Ge2SeTe (I-42d) by PET-OMat-S (machine-learned potential) → unit cell volume 528.6 Å³, number of formula units Z 4
Pd2SeTe (P-6m2) by PBEsol → cell volume 279.8 Å³, number of formula units Z 3
GeMgO2 (R-3m) by LDA+U → unit cell volume (hexagonal axes) 130.9 Å³, number of formula units Z 3
Ba8NiPt3 (R-3m) by SevenNet-0 (machine-learned potential) → volume of the conventional unit cell (hexagonal axes) 1772 Å³, number of formula units Z 3
FeNi6Pt (Pmm2) by MACE-MPA-0 (machine-learned potential) → unit cell volume (Z = 1) 93.70 Å³
Li3PSe4 (Pmn21) by MACE-MPA-0 (machine-learned potential) → cell volume V 386.7 Å³, number of atoms in the cell 16
Al8As7N (F-43m) by r²SCAN → volume of the unit cell (64 atoms) 1338 Å³, volume per atom 20.91 Å³
ClCrCs2I5In (I4mm) by r²SCAN (remark: not the ground state) → cell volume 822.1 Å³, number of formula units Z 2